First-principles data

compound; symmetry; functional; remark; result
Ti₇NbN₈; No. 225; DFT (r2SCAN); -; magnetic moment per formula unit 0.00 μB
epsilon-FeSi; P213; r²SCAN+rVV10; in its own antiferromagnetic order; total spin moment 0.00 μB/formula unit
MnOs₂O₆; No. 136; r²SCAN+U; -; magnetic moment 0.00 μB/formula unit
K₂MoF₅; No. 15; r²SCAN+rVV10; -; total spin moment per formula unit 0.00 μB